Task: estimate the r²SCAN result for ordered Sc₄.₅In₁.₅N in No. 164.
Answer: ΔHf -0.99 eV atom⁻¹

Task: estimate the r2SCAN+rVV10 result for PtFr₄O₄ in No. 87.
Answer: volume 25.3 Å³ per atom

Task: estimate the r²SCAN result for Sc2SbSe in R-3m.
Answer: product of resistivity and electron mean free path along the least favourable axis 17.3 ×10⁻¹⁶ Ω m²

Q: What does r2SCAN+rVV10 give for Ca₃SbP in No. 59?
A: The hull distance is 0.0 meV atom⁻¹, the E_coh is 3.88 eV atom⁻¹, the crystal density is 3.17 g/cm^3 and the formation enthalpy with spin-orbit coupling is -1.283 eV atom⁻¹.

Q: What does r²SCAN give for Pd₂Se₃ in No. 167?
A: The DOS at EF is 0.46 per eV per atom.

Q: What does r2SCAN+rVV10 give for antifluorite Li₂Po?
A: The bulk modulus B0 is 24 GPa.

Q: What does r2SCAN+rVV10 give for Na4YbSi2Te6 in C2?
A: The principal EFG component Vzz at the Si site is -2.96 ×10²¹ V/m² and the electric field gradient asymmetry η at the silicon nucleus is 0.07.

Q: What does AM05 give for GaRhSr in No. 129 (+0.75% equibiaxial strain in (001))?
A: The density of electronic states g(E) within roughly 0.2 eV on either side of the Fermi level is 0.300 states/eV per atom, the total energy per atom referenced to zero strain is 0.900 meV atom⁻¹ and the average in-plane stress (tensile positive) is 0.930 GPa.